We ran HSE on a pair made of a P-for-Te substitution and a P-for-Te substitution (PTe–PTe) in CdTe (remark: shallow levels aren't counted) and found that its highest thermodynamically stable charge state is 2 e and its lowest stable net charge is -2 e.

When a pair made of a S-for-As substitution and a Se-for-As substitution (SAs–SeAs) in GaAs is calculated with HSE (remark: shallow levels aren't counted), the highest thermodynamically stable charge state is 2 e.

We ran HSE on an oxygen divacancy (VO–VO) in monoclinic ZrO2 (space group P21/c) (remark: shallow levels aren't counted) and found that its highest thermodynamically stable charge state is 4 e and its lowest stable net charge is -2 e.

When a pair made of a S-for-O substitution and interstitial H (S_O–H_i) in α-quartz SiO2 (space group P3221) is calculated with HSE (remark: the host may rearrange around S_O–H_i(+2); shallow levels aren't counted), the highest thermodynamically stable charge state is 2 e.

When a pair made of a Li-for-Ga substitution and interstitial H (Li_Ga–H_i) in GaN is calculated with HSE (remark: shallow levels aren't counted), the highest thermodynamically stable charge state is 1 e and the lowest stable net charge is -1 e.

When a pair made of a Cl-for-O substitution and a N-for-O substitution (ClO–NO) in α-Al2O3 is calculated with HSE (remark: Cl_O–N_O(+4) may not be converged; the host may rearrange around Cl_O–N_O(+4); shallow levels aren't counted), the highest thermodynamically stable charge state is 4 e.

We ran HSE on interstitial C next to interstitial H in 4H-SiC (space group P63mc) (remark: shallow levels aren't counted) and found that its highest thermodynamically stable charge state is 1 e and its lowest stable net charge is -1 e.

When Al on Mg's site next to a vacancy of O in MgO (space group Fm-3m) is calculated with HSE (remark: shallow levels aren't counted), the highest thermodynamically stable charge state is 3 e and the lowest stable net charge is 1 e.

When a pair made of an Ag-for-Zn substitution and the S vacancy (AgZn–VS) in zinc blende ZnS is calculated with HSE (remark: shallow levels aren't counted), the highest thermodynamically stable charge state is 1 e and the lowest stable net charge is -1 e.

We ran HSE on a copper–oxygen divacancy (VCu–VO) in cuprite Cu2O (remark: shallow levels aren't counted) and found that its highest thermodynamically stable charge state is 0 e and its lowest stable net charge is -1 e.

When a pair made of a Ca-for-Ga substitution and a Sn-for-Ga substitution (CaGa–SnGa) in beta-Ga2O3 (space group C2/m) is calculated with HSE (remark: shallow levels aren't counted), the highest thermodynamically stable charge state is 1 e and the lowest stable net charge is 0 e.